Simulation summary

Calculations on Rh3IrPt4 [I4/mmm] with DFT-r2SCAN yield an interband part of Im ε(ω) at a photon energy of 0.5 eV of 124, an interband part of Im ε(ω) at a photon energy of 0.75 eV of 70, an interband part of Im ε(ω) at a photon energy of 1 eV of 53, an interband part of Im ε(ω) at a photon energy of 1.25 eV of 43, an interband part of Im ε(ω) at a photon energy of 1.5 eV of 38 and an interband part of Im ε(ω) at a photon energy of 2 eV of 25.